Calculated properties

Pt₇CaSr₂Si₂ in C2/m, #12, neutral Sr monovacancy, 36-atom cell by PBEsol → density of states within about 0.4 eV of the Fermi energy 0.345 states/eV per atom
Al₅Zr in Cmmm, #65 by r2SCAN (remark: elastically unstable) → elastic constant C44 23.6 GPa, elastic constant C55 76.2 GPa, elastic constant C66 -8.5 GPa
WTiK₂N₄ in I4̄, #82, neutral N monovacancy, 40-atom cell, from the pure elements by r2SCAN → E_f 3.2 eV
C₃H₃O₂N₄I in P1̄, #2 by r²SCAN+rVV10 → energy above the convex hull 571 meV per atom, E_coh 4.28 eV per atom, ρ 2.60 g/cc, spin-orbit-corrected formation energy per atom 0.068 eV per atom
K₃B₆O₁₀Cl in R3m, #160 by r2SCAN → effective hole mass parallel to the ab plane 43 m_e, hole eff. mass (c direction) 31 m_e
Ba₃Bi₀.₅Sb₀.₅N in P6₃/mmc, #194, random alloy by HSE06 → separation between the VBM and the conduction-band edge close to wave vector (0, 0, 0.21) 1.54 eV
MoLaO₄ in C2/c, #15 by r²SCAN+U → average on-site force constant of La 186 N/m, average on-site force constant of Mo 536 N/m, average on-site force constant of O 192 N/m
Pb₃La₅Sb in P6₃/mcm, #193 by r2SCAN → elastic constant C11 102 GPa, elastic constant C12 34.2 GPa, elastic constant C13 32.2 GPa, elastic constant C33 34.9 GPa, elastic constant C44 24.3 GPa
Na3YU2Se6 in C2/m by r²SCAN+rVV10 → E_f -1.7 eV per atom
SnTeS₄ in C2/m, #12, sheet, 5 layers by HSE06+D3 (remark: doubtful: the cell may not be fully relaxed) → calculated lowest direct bandgap 1.475 eV
Zr2Ir3Ga9 in Cmcm by r2SCAN → electronic DOS at the Fermi energy 0.14 per eV per atom
Pu₂RhKS₄ in Cmcm, #63 by HSE06 → calculated VBM–CBM gap 0.0 eV
AuTeBr₈ in P1̄, #2 by r²SCAN+rVV10 → calculated VBM–CBM gap 1.1 eV
MoDyO₄F in P2₁/c, #14 by r2SCAN → elastic constant C11 151 GPa, elastic constant C12 69.1 GPa, elastic constant C13 64.4 GPa, elastic constant C22 148 GPa, elastic constant C23 60.0 GPa, elastic constant C33 161 GPa
Mo3HfCN3 in P4mm by r2SCAN → E_f -0.5 eV per atom
CoCs₃I₅ in Pnma, #62 by r²SCAN+U+rVV10 → effective mass of electrons 43.00 m_e